DFT-PBEsol gives Sn3SiO8 in Immm a longitudinal sound speed in the polycrystalline material of 7.132 km/s, a speed of sound (shear waves, polycrystal) of 3.763 km/s and a Debye temperature (elastic) of 561.8 K.

BEEF-vdW predicts that Cs2RbIrH6 in No. 225 has a longitudinal sound speed in the polycrystalline material of 2.742 km/s, a speed of sound (shear waves, polycrystal) of 1.562 km/s and a Debye temperature (elastic) of 193.9 K.

DFT-PBEsol predicts that CoAg5 in No. 65 (remark: not the ground state) has a longitudinal sound speed in the polycrystalline material of 4.118 km/s, a speed of sound (shear waves, polycrystal) of 1.926 km/s and a Debye temperature (elastic) of 257.6 K.

HSEsol predicts that ScInZn2Rh2O8 in No. 12 has a longitudinal sound speed in the polycrystalline material of 6.504 km/s, a speed of sound (shear waves, polycrystal) of 3.171 km/s and a Debye temperature (elastic) of 473.5 K.

DFT-r2SCAN gives Co3GaC in No. 221 a longitudinal sound speed in the polycrystalline material of 6.861 km/s, a speed of sound (shear waves, polycrystal) of 3.619 km/s and a Debye temperature (elastic) of 557.4 K.

PET-OMAD-S (machine-learned potential) predicts that B2 LuZn in Pm-3m has a longitudinal sound speed in the polycrystalline material of 3.521 km/s, a speed of sound (shear waves, polycrystal) of 1.933 km/s and a Debye temperature (elastic) of 236.0 K.

DFT-r2SCAN gives In3GaAl2P6 in No. 25 a longitudinal sound speed in the polycrystalline material of 5.854 km/s, a speed of sound (shear waves, polycrystal) of 3.286 km/s and a Debye temperature (elastic) of 383.4 K.

DFT-PBEsol predicts that Mg6TlGaN in No. 216 has a longitudinal sound speed in the polycrystalline material of 4.623 km/s, a speed of sound (shear waves, polycrystal) of 2.564 km/s and a Debye temperature (elastic) of 320.3 K.

PET-OMAD-S (machine-learned potential) predicts that CaLiScIn in No. 216 has a longitudinal sound speed in the polycrystalline material of 4.566 km/s, a speed of sound (shear waves, polycrystal) of 2.670 km/s and a Debye temperature (elastic) of 306.1 K.

DFT-PBEsol gives TiNbTaC3 in No. 44 a longitudinal sound speed in the polycrystalline material of 8.053 km/s, a speed of sound (shear waves, polycrystal) of 4.854 km/s and a Debye temperature (elastic) of 726.5 K.

MACE-MPA-0 (machine-learned potential) predicts that TaCd12 in No. 204 has a longitudinal sound speed in the polycrystalline material of 2.810 km/s, a speed of sound (shear waves, polycrystal) of 1.157 km/s and a Debye temperature (elastic) of 137.5 K.

DFT-PBEsol gives InGa3N4 in No. 215 a longitudinal sound speed in the polycrystalline material of 6.709 km/s, a speed of sound (shear waves, polycrystal) of 3.698 km/s and a Debye temperature (elastic) of 531.3 K.

DFT-PBEsol gives TiNb3Ru in R3m a longitudinal sound speed in the polycrystalline material of 5.546 km/s, a speed of sound (shear waves, polycrystal) of 2.498 km/s and a Debye temperature (elastic) of 331.4 K.

DFT-PBEsol gives CaCoCu2 in No. 160 a longitudinal sound speed in the polycrystalline material of 4.664 km/s, a speed of sound (shear waves, polycrystal) of 2.543 km/s and a Debye temperature (elastic) of 327.4 K.

PET-OMAD-S (machine-learned potential) gives PdCu4Bi in F-43m a longitudinal sound speed in the polycrystalline material of 3.948 km/s, a speed of sound (shear waves, polycrystal) of 1.745 km/s and a Debye temperature (elastic) of 242.3 K.

DFT-PBEsol predicts that Ta in Im-3m has a longitudinal sound speed in the polycrystalline material of 4.225 km/s, a speed of sound (shear waves, polycrystal) of 2.036 km/s and a Debye temperature (elastic) of 261.4 K. When Ta (Im-3m) is measured, the longitudinal speed of sound is 4100 m/s, or 4.1 km/s (bcc), the transverse speed of sound is 2.07 km/s (ultrasonic) and the Debye temperature is 246 K.